DFT (PBEsol) run on Cr1 Pt4 V1 in Pmmn, no. 59 finished: bulk elastic modulus = 260 GPa
r²SCAN+rVV10 run on Ba6RhN in C2/m (remark: metallic, and in good metals electrons carry most of the heat) finished: Pugh's ratio B/G = 1.84, longitudinal wave speed c_L = 2.34 km/s, shear-wave speed c_s = 1.32 km/s, mean sound speed = 1.46 km/s, Debye temperature θ_D = 124 K, κ_min = 0.22 W/m·K
r2SCAN meta-GGA run on Au6 Sn2 Sr1 in P4/mmm, no. 123 finished: bare conduction-electron plasma energy E_p = 4.99 eV, lowest of the three principal unscreened plasma energies = 4.47 eV, first (lowest) plasmon energy = 10.55 eV, solar absorptance at zero transmittance = 35 %, light transmittance τ_v of a 10 nm layer = 19 %, energy width ΔE of the hyperbolic window = 0.00 eV
r2SCAN meta-GGA run on Au14 Cu1 Pt1 in Amm2, no. 38 finished: plasma frequency ω_p = 6.72 eV, root mean square (RMS) electron velocity on the Fermi surface = 10.3 ×10⁵ m/s, ρλ = 11.9 ×10⁻¹⁶ Ω m², lowest Drude plasma frequency = 6.31 eV, plasma frequency along the direction where it is highest = 7.25 eV, ρ_0λ along the best axis = 10.3 ×10⁻¹⁶ Ω m²
r2SCAN meta-GGA run on La3Pd4Sn4 in Immm (remark: elastically unstable) finished: elastic constant C11 = 88.7 GPa, elastic constant C12 = 54.9 GPa, elastic constant C13 = 69.3 GPa, elastic constant C22 = 144 GPa, elastic constant C23 = 85.6 GPa, elastic constant C33 = 142 GPa
r2SCAN meta-GGA run on At1 La3 O4 in P4/mmm, no. 123 finished: in-plane (ab) hole effective mass = 1.9 m₀
EV93 run on F6 Ga1 Tl1 in R-3, no. 148 finished: computed band-gap energy = 3.36 eV
r²SCAN+rVV10 run on Al2 Ga2 In2 Mn3 Te12 in Pmm2, no. 25 finished: E(lowest collinear) − E(spin spiral) = 1.7 meV per magnetic atom, turn angle per unit length of the magnetic spiral = 269 ° per nm, spin-spiral period = 13 angstrom
r²SCAN+rVV10 with HSE06 band edges run on sulvanite Cu3NbTe4, Nb self-interstitial, growth conditions most conducive to defect formation finished: formation energy (E_F = E_g/2) = 2.11 eV
HSE06 hybrid DFT run on Ca2 Ni1 Pd3 Sb4 in P-4m2, no. 115 finished: computed band-gap energy = 0.00 eV
DFT-LDA run on Al1 Ir1 Os1 Zr1 in F-43m, no. 216 (remark: doubtful: the gap is so narrow that the bands may be inverted) finished: hole effective mass m_h* harmonically averaged over directions = 0.117 m₀
r²SCAN+rVV10, against HSE06's band edges run on Al2 Bi1 P1 in I-42d, no. 122, Mg interstitial defect finished: depth ΔE of the deepest defect level from the closer of E_c and E_v = 0.14 eV
PET-MAD-S 1.6 (machine-learned potential) run on F4 Tl2 Zn1 in I4/mmm, no. 139 (remark: without LO-TO splitting) finished: ω_max(Γ) = 383 cm-1
r²SCAN+rVV10 run on SbSAt in Pnma finished: computed direct gap E_g^dir = 1.51 eV, computed band gap in the presence of spin-orbit coupling = 0.89 eV, computed direct band gap with SOC = 0.89 eV
r²SCAN+rVV10 run on double perovskite Ca3WO6(10-1)/cubic ZnGa2O4(110) interface finished: ideal work of separation = 2.38 J/m2, shortest interatomic distance across the interface = 1.86 angstrom, dipole-induced potential shift at the interface = -1.60 eV
DFT (PBEsol) run on Na2NiPbO4 in P2/m finished: bulk elastic modulus = 98 GPa
r²SCAN with spin–orbit coupling run on Ag2In2Te3Se in C2 (remark: The undoped crystal's own electrons and holes change the coefficient by 10 μV/K or more up to 10¹⁸ per cm³ at 600 K and up to 10¹⁹ at 900 K, and the second set's often at heavier doping and lower temperature too. Those values, of which some even have their sign reversed, hang on the gap, and on giving electrons and holes the same relaxation time. r2SCAN usually makes a gap too narrow. HSE06 gives these bands a gap of 0.79 eV) finished: Seebeck coefficient S of the undoped material at room temperature = -505 μV/K, Seebeck coefficient S of the undoped material at 600 K = -257 μV/K, Seebeck coefficient S of the undoped material at 900 K = -173 μV/K
r2SCAN meta-GGA run on Sc2RuPt in Fm-3m finished: heat of formation = -1.02 eV per atom
r2SCAN meta-GGA run on ordered Mg0.2Zn0.8O in I-4, no. 82 finished: calculated density = 5.15 g cm⁻³, decomposition energy (negative if stable) = 31 meV per atom, energy of cohesion = 4.05 eV per atom
r2SCAN meta-GGA run on La2CuZnAs2O2 in P-4m2, at 600 K finished: Λ_median of heat-carrying phonons = 5.8 nm, median group velocity v_g of the heat carriers = 2.5 km/s, thermal-conductivity-weighted median phonon lifetime = 3.3 ps
r²SCAN+U run on Cs1 F6 Ti1 V1 in Imma, no. 74 finished: principal component of the electric field gradient at the cesium site = -1.79 ×10²¹ V/m², η of the EFG at Cs = 0.60, magnitude of the Cs quadrupole coupling constant = 0.148 MHz, highest pure quadrupole resonance frequency of cesium = 0.031 MHz, principal component of the electric field gradient at the titanium site = -6.58 ×10²¹ V/m², η of the EFG at Ti = 0.99
r²SCAN+rVV10 run on C4H3BrN2O in P21/c, no. 14 finished: electron DOS effective mass = 4.8 m₀, effective density of states in the conduction band at room temperature = 2.7e+20 per cm³, energy difference between the first and second conduction bands = 0.00 eV, valence-band hole effective mass = 3.4 m₀, effective hole mass for density of states calculations = 3.8 m₀, N_v at room temperature = 1.9e+20 per cm³
r²SCAN+rVV10 run on K2 Mg1 Si1 Te4 in I-42m, no. 121 finished: splitting of the top two valence bands = 0.13 eV
r²SCAN+rVV10 run on amorphous 68SiO2·32MgO (remark: a learned potential made the glass; this method failed its lab check; its conductivities tend to be low) finished: κ_AF at 100 K = 0.494 W/m·K, κ_AF at 150 K = 0.700 W/m·K, κ_AF at 200 K = 0.842 W/m·K, κ_AF at 250 K = 0.942 W/m·K, κ_AF at 400 K = 1.11 W/m·K, κ_AF at 500 K = 1.17 W/m·K